DFT results

At the r2SCAN+rVV10 level, InTe2Y (R3m) shows a conventional cell volume (hexagonal axes) of 404.2 Å³ and a number of formula units Z of 3.
According to r2SCAN+rVV10, Cl3FNp (C2/m) has a unit cell volume (20 atoms) of 466.8 Å³ and a volume per atom of 23.34 Å³.
At the rev-vdW-DF2 level, bcc Mo shows a unit-cell volume (2 atoms) of 31.55 Å³.
According to r²SCAN, Ag5In (Amm2) has a unit cell volume of 216.8 Å³, a number of atoms in the cell of 12 and a volume per atom of 18.07 Å³.
According to PET-OMAD-S (machine-learned potential), TaTi3 (Imm2) (remark: doubtful: it relaxed to a cell whose proportions differ from the given one's by over 8%) has a unit-cell volume of 136.0 Å³ and a number of formula units Z of 2.
According to LDA, ordered Al0.5Ga0.5As (Pmn21) has a cell volume V (8 atoms) of 178.1 Å³.
At the r²SCAN level, h-MnO3Tb shows a volume of the conventional unit cell (Z = 6) of 374.7 Å³.
According to PET-OMAD-S (machine-learned potential), defect chalcopyrite CdIn2Se4 has a volume of the conventional unit cell of 395.0 Å³ and a number of atoms in the cell of 14.
According to PBE, O2Ti (P42/nmc) has a unit cell volume of 61.14 Å³ and a number of formula units Z of 2.
At the HSE06 level, Ba7OSb4 (C2/m) shows a unit cell volume of 1029 Å³ and a number of atoms in the cell of 24.
At the PBEsol level, AlGeLi (I41md) shows a unit cell volume of 244.1 Å³ and a number of formula units Z of 4.
According to HSE12+SOC, GaSiSr (Pmmm) has a conventional cell volume (Z = 2) of 143.8 Å³ and a volume per atom of 23.96 Å³.
According to HSE06, NbSi2 (Cmcm) has a volume of the unit cell (12 atoms) of 177.8 Å³.
According to r2SCAN+rVV10, CsHgSe3Y (Cmcm) has a unit cell volume of 741.1 Å³ and a number of formula units Z of 4.
At the LDA level, Cd5S4Te (I-4) shows a cell volume of 503.9 Å³ and a number of formula units Z of 2.
According to GFN1-xTB (tight binding), ordered Ga0.75Al0.25As (Pmm2) has a unit cell volume of 187.3 Å³ and a number of atoms in the cell of 8.
At the LAK level, CdCl2-type Cl2Fe shows a conventional cell volume (hexagonal axes, Z = 3) of 202.0 Å³ and a volume per atom of 22.44 Å³.
According to HSE06+D3, tetragonal TlInSe2 (I4/mcm) has a conventional cell volume of 425.0 Å³, a number of atoms in the cell of 16 and a volume per atom of 26.56 Å³.
At the PBE level, AuGeY (P63mc) shows a unit cell volume of 127.3 Å³, a number of formula units Z of 2 and a volume per atom of 21.22 Å³.
At the PBE+D3(BJ) level, CdI2-type HfSe2 shows a cell volume (3 atoms) of 72.59 Å³.
At the HSE06 level, AgHTe (P21/m) (remark: doubtful: it relaxed to a cell whose proportions differ from the given one's by over 8%) shows a cell volume of 148.3 Å³, a number of atoms in the cell of 6 and a volume per atom of 24.72 Å³.
At the r2SCAN+rVV10 level, S6Sb2Si (Pnn2) shows a unit-cell volume (18 atoms) of 491.2 Å³.
According to PBEsol, RhSc2Zn (P4/mmm) has a unit cell volume (4 atoms) of 68.39 Å³.
According to r²SCAN, H4MgNa2 (I4/mmm) has a unit cell volume of 170.1 Å³, a number of atoms in the cell of 14 and a volume per atom of 12.15 Å³.